First-principles data

r2SCAN meta-GGA run on cubic SbNa3 finished: unit cell volume (Z = 4) = 412.0 Å³, volume per atom = 25.75 Å³
r2SCAN+D4 run on SbAs (R3m, no. 160) finished: unit cell volume (hexagonal axes) = 155.6 Å³, number of formula units Z = 3
GGA-PBEsol run on FeNiB (Fmmm, no. 69) finished: unit-cell volume = 205.9 Å³, number of atoms in the cell = 24, volume per atom = 8.579 Å³
PET-MAD-S 1.6 (machine-learned potential) run on Ni3N (P6322) finished: cell volume V (8 atoms) = 76.83 Å³, volume per atom = 9.604 Å³
GGA-PBE run on Ta3Mo (P4/mmm) finished: cell volume = 70.23 Å³, number of atoms in the cell = 4
PET-OMAD-S (machine-learned potential) run on ZrTi5AlP2 (Amm2) finished: conventional cell volume (18 atoms) = 286.7 Å³
vdW-DF2 run on KSeS7 (Cm, no. 8) finished: unit-cell volume = 533.5 Å³, number of formula units Z = 2
GGA-PBEsol run on Ba2ZnCd3Ge4 (C222, no. 21) finished: volume of the conventional unit cell = 469.0 Å³, number of formula units Z = 2
r2SCAN meta-GGA run on TlVF3 (P63mc, no. 186) finished: unit cell volume (Z = 2) = 168.4 Å³, volume per atom = 16.84 Å³
SevenNet-l3i5+D3(BJ) (machine-learned potential) run on β-GaSe (P63/mmc, no. 194) finished: cell volume (Z = 4) = 196.7 Å³
DFT-LDA run on CrCo7 (P-6m2, no. 187) (remark: doubtful) finished: unit cell volume = 79.30 Å³, number of formula units Z = 1, volume per atom = 9.913 Å³
r2SCAN+D3(BJ) run on ZrS2 (Cmc21, no. 36) finished: volume of the conventional unit cell = 275.6 Å³, number of formula units Z = 4
r2SCAN+rVV10 run on TiPtAl2 (P21/m, no. 11) finished: unit cell volume (8 atoms) = 120.6 Å³, volume per atom = 15.07 Å³
MACE-MPA-0 (machine-learned potential) run on Sc2PbZrO6 (Pmn21, no. 31) finished: conventional cell volume (20 atoms) = 258.4 Å³
r2SCAN+D3(BJ) run on GaS (R-3m) finished: volume of the conventional unit cell (hexagonal axes, Z = 6) = 258.0 Å³
GGA-PBEsol run on BaYSe2H (P4/mmm, no. 123) finished: unit-cell volume = 128.0 Å³, number of atoms in the cell = 5, volume per atom = 25.59 Å³
r2SCAN+rVV10 run on InThI (P4/nmm) finished: volume of the conventional unit cell = 182.4 Å³, number of formula units Z = 2, volume per atom = 30.40 Å³
MS2 run on w-BN finished: unit cell volume = 23.38 Å³, number of atoms in the cell = 4
GGA-PBE run on Heusler YAu2In (Fm-3m, no. 225) finished: unit cell volume (Z = 4) = 343.4 Å³, volume per atom = 21.46 Å³
r2SCAN meta-GGA run on CaCo2SiAs (P4/mmm, no. 123) finished: cell volume (Z = 2) = 155.7 Å³, volume per atom = 15.57 Å³
r2SCAN+rVV10 run on TlCl3 (C2/m, no. 12) finished: unit cell volume = 442.6 Å³, number of atoms in the cell = 16
r2SCANh run on Ag2MnSnS4 (I-42m, no. 121) finished: unit cell volume (Z = 2) = 328.2 Å³
r2SCAN+rVV10 run on BaGe2TeSe4 (I4122) finished: volume of the conventional unit cell (64 atoms) = 1966 Å³
MACE-MPA-0 (machine-learned potential) run on TiTaCSi (R3m, no. 160) finished: unit cell volume (hexagonal axes, 12 atoms) = 162.4 Å³
r2SCAN meta-GGA run on Rh3F4 (Pm-3n) finished: unit cell volume (14 atoms) = 195.3 Å³
r2SCAN+rVV10 run on ordered Hf0.5Zr0.5Se1.5Te0.5 (Pm, no. 6) finished: volume of the conventional unit cell = 162.3 Å³, number of atoms in the cell = 6
GGA-PBEsol run on ordered Mg1.5Hg0.5Au (P4/mmm, no. 123) finished: unit cell volume = 109.4 Å³, number of atoms in the cell = 6
r2SCAN meta-GGA run on Nb6RuAu (Pm-3, no. 200) finished: unit cell volume = 138.9 Å³, number of formula units Z = 1, volume per atom = 17.36 Å³
r2SCAN meta-GGA run on YCr2Si2C (P4/mmm, no. 123) finished: cell volume V = 83.34 Å³, number of atoms in the cell = 6, volume per atom = 13.89 Å³
r2SCAN meta-GGA run on MnO(OH)·H2O (P21, no. 4) finished: unit cell volume (Z = 2) = 107.0 Å³
GGA-PBE run on ZrNbF6 (Fm-3m, no. 225) finished: unit cell volume = 600.6 Å³, number of atoms in the cell = 32
GGA-PBE run on Zr3Si3N8 (R3) finished: unit cell volume (hexagonal axes) = 504.6 Å³, number of formula units Z = 3